First-principles data

L21 LaCu$_{2}$In; r2SCAN meta-GGA; ε$_{2}$ at 0.5 eV excluding the intraband (Drude) term: 44; ε$_{2}$ at 0.75 eV excluding the intraband (Drude) term: 33; ε$_{2}$ at 1 eV excluding the intraband (Drude) term: 25; ε$_{2}$ at 1.25 eV excluding the intraband (Drude) term: 34; ε$_{2}$ at 1.5 eV excluding the intraband (Drude) term: 37; ε$_{2}$ at 2 eV excluding the intraband (Drude) term: 19
C2H9N4O4P (Cc), at 2 GPa; rVV10 (remark: doubtful); orientationally averaged effective hole mass (harmonic average): 4.231 m₀
Sc$_{3}$Pd$_{12}$Sn (P4/mmm, #123); r2SCAN meta-GGA; C11: 207 GPa; C12: 138 GPa; C13: 139 GPa; C33: 205 GPa; C44: 85.7 GPa; C66: 83.0 GPa
Ti4SiC2Sb (P-6m2); r2SCAN meta-GGA; total DOS at the Fermi energy calculated with SOC: 0.47 per eV per atom